First-principles data

crystal; symmetry; case; functional; remark; result
BaGa2SiIn; Fmm2; -; HSE06; -; electronic DOS in a window of about ±0.4 eV centered on the Fermi energy 0.197 states/eV per atom
Co4Mn3Si; I4/mmm; Ni_Mn defect (site 1 of 2), 1/12 substitution; PBEsol; -; "electronic DOS in a window of about ±0.4 eV centered on the Fermi energy 0.671 states/eV per atom; spin polarization near the Fermi level 53.40 %; net magnetic moment of the simulation cell (spin only) 50.08 μ_B; highest spin moment of any atom 2.833 μ_B"
L10 MnPt; -; Ru_Mn defect, 1/16 substitution; HSE06; doubtful: the run may have ended in a false, metastable or unconverged electronic or spin state; electronic DOS in a window of about ±0.4 eV centered on the Fermi energy 0.304 states/eV per atom
Nb2TiSnS4Se4; C2/m; -; LDA; -; "electronic DOS in a window of about ±0.4 eV centered on the Fermi energy 0.406 states/eV per atom; NbSnS2Se2–NbTiS2Se2 mixing energy (P-3m1 endmembers as reference) 31.12 meV/atom"
Nb2MgC; R-3m; -; PBEsol; -; "electronic DOS in a window of about ±0.4 eV centered on the Fermi energy 0.581 states/eV per atom; frequency of the highest optical mode at Γ in the computed cell 655.0 cm⁻¹"
Zn8Sc3Y; P3m1; -; HSE03; -; electronic DOS in a window of about ±0.4 eV centered on the Fermi energy 0.614 states/eV per atom
Al4Au3La2Ge; C222; Si_Al defect (site 3 of 3), 1/12 substitution; HSE06; -; electronic DOS in a window of about ±0.4 eV centered on the Fermi energy 0.305 states/eV per atom
In3Ag13; Amm2; +2% uniaxial strain parallel to [100]; BEEF-vdW; -; "electronic DOS in a window of about ±0.4 eV centered on the Fermi energy 0.311 states/eV per atom; strain energy Es 0.744 meV/atom; uniaxial stress (tension positive) 0.471 GPa"